Compound, Space group, Method, Unit cell volume (Z = 1) [Å³], Volume per atom [Å³]
Rb₂CrH₅, P4/mmm, r2SCAN meta-GGA, 144.7, 18.09